Crystal  Symmetry  Functional  Calculated least direct gap [eV]  Calculated band gap with spin-orbit coupling [eV]
Ca<sub>2</sub>AlVO<sub>6</sub>  P2<sub>1</sub>/c, no. 14  HSE06  3.03  2.99